## Au3Zr4 (I4/mmm, tetragonal)
r2SCAN, harmonic, at constant volume results
harmonic heat capacity at 298 K by r2SCAN: 168.7 J/(mol K)